{"formula": "AlScSe5Sr2(010) surface", "sg": "Cmc21", "case": "terminated by a half-occupied layer of Se, with Se beneath, from the bulk band edges", "xc": "HSE06", "surface ionization energy [eV]": 6.58}
{"formula": "B1 cadmium sulfide", "case": "+3% uniaxial strain along [001]", "xc": "r²SCAN", "frequency of the lowest Γ-point optical mode (negative values denote imaginary frequencies) [cm^-1]": 63.74}
{"formula": "BLa6N3O6", "sg": "Cmcm", "xc": "r²SCAN", "a-axis hole effective mass [m0]": 1.1, "c-axis hole effective mass [m0]": 24}
{"formula": "Ca2P3Zn2", "sg": "C2/m", "xc": "r²SCAN with spin–orbit coupling", "remark": "The undoped crystal's own electrons and holes change the coefficient by 10 μV/K or more up to 10¹⁸ per cm³ at 600 K and up to 10¹⁹ at 900 K, and the second set's often at heavier doping and lower temperature too. Those values hang on the gap, and on giving electrons and holes the same relaxation time. r2SCAN usually makes a gap too narrow. HSE06 gives these bands a gap of 0.98 eV", "undoped Seebeck coefficient at 300 K [uV/K]": 62, "undoped Seebeck coefficient at 600 K [uV/K]": 22, "undoped Seebeck coefficient at 900 K [uV/K]": 21}
{"formula": "S3SrTe", "sg": "Pna21", "xc": "r²SCAN+rVV10", "calculated direct band gap [eV]": 1.57, "calculated electronic band gap E_g with SOC included [eV]": 1.49}
{"formula": "NiRh8", "sg": "I4/mmm", "xc": "r²SCAN", "elongation of the crystal's equilibrium form": 1, "flatness of the Wulff construction": 1.01, "average surface energy γ_avg of the Wulff particle [J m⁻²]": 2.29, "energy of formation for a particle 5 nanometres in size [eV atom⁻¹]": 0.279, "Wulff shape sphericity Ψ": 0.94}
{"formula": "Cr2O8PbRb2", "sg": "R-3m", "xc": "r²SCAN", "remark": "has imaginary modes", "electronic contribution to the dielectric constant": 3.59, "index of refraction": 1.90, "optical birefringence": 0.218, "sub-gap reflectivity R": 0.096, "electronic polarizability α_e [Å³ per formula unit]": 23.1, "ω_LO,max [cm^-1]": 1002}
{"formula": "GaHfRbSe3", "sg": "P21/m", "xc": "r²SCAN+rVV10 shifted to the HSE06 gap", "calculated absorption onset relative to the band gap [eV]": 0.42, "energy at which direct absorption first reaches 10 per micrometre [eV]": 2.09, "maximum theoretical PV efficiency for a 0.5-micrometer-thick absorber (direct absorption only) [%]": 10.3}
{"formula": "magnesium zirconate", "sg": "R-3", "case": "at 300 K", "xc": "r²SCAN", "phonon frequency at 50% of cumulative κ_lat (grain size 100 nm) [cm^-1]": 99, "phonon frequency at 90% of cumulative κ_lat (grain size 100 nm) [cm^-1]": 298}
{"formula": "RuScZr2", "sg": "Imm2", "xc": "r²SCAN", "R(450 nm) [%]": 51, "R(550 nm) [%]": 55, "R(633 nm) [%]": 56, "R(650 nm) [%]": 56}
{"formula": "SmGd3Al4O12", "sg": "Pm", "xc": "r²SCAN", "mean atomic volume [Å3/atom]": 10.4}
{"formula": "CInTi4", "sg": "Cmcm", "xc": "r²SCAN", "formation enthalpy [eV atom⁻¹]": -0.46}